DFT results

We ran r2SCAN on ZnIn2GeO6 (R3) (remark: signs depend on the cell's orientation) and found that its NLO coefficient d11 is 1.59 pm/V, its NLO coefficient d33 is -1.41 pm/V, its NLO coefficient d31 is 1.16 pm/V and its NLO coefficient d22 is 0.59 pm/V.
We ran r2SCAN on BaNiTeO$_6$ (P312, No. 149) (remark: signs depend on the cell's orientation) and found that its NLO coefficient d22 is 12.6 pm/V.
When Cu$_2$MgSiSe$_2$S$_2$ (C2, No. 5) is calculated with r2SCAN (remark: signs depend on the cell's orientation), the NLO coefficient d23 is 3.91 pm/V, the NLO coefficient d14 is 3.74 pm/V, the NLO coefficient d16 is -3.02 pm/V and the NLO coefficient d22 is 1.23 pm/V.
When Ti$_2$NiRuSb$_2$ (I$\bar{4}$2d, No. 122) is calculated with r2SCAN (remark: signs depend on the cell's orientation), the NLO coefficient d14 is -14.4 pm/V.
We ran r2SCAN on ordered SiSe$_{1.5}$S$_{0.5}$ (Cm, No. 8) (remark: signs depend on the cell's orientation) and found that its NLO coefficient d11 is -2.24 pm/V, its NLO coefficient d33 is 0.15 pm/V, its NLO coefficient d31 is -0.14 pm/V, its NLO coefficient d32 is -0.06 pm/V, its NLO coefficient d12 is -0.01 pm/V and its NLO coefficient d13 is 0.00 pm/V.
We ran r2SCAN on Cd$_4$BeS$_5$ (I$\bar{4}$, No. 82) (remark: signs depend on the cell's orientation) and found that its NLO coefficient d14 is 9.87 pm/V and its NLO coefficient d31 is 8.06 pm/V.
We ran r2SCAN on Cd$_3$BeSe$_4$ (P$\bar{4}$3m, No. 215) (remark: signs depend on the cell's orientation) and found that its NLO coefficient d14 is 19.0 pm/V.
When ZnBeO$_2$ (I$\bar{4}$2d, No. 122) is calculated with r2SCAN (remark: signs depend on the cell's orientation), the NLO coefficient d14 is -1.11 pm/V.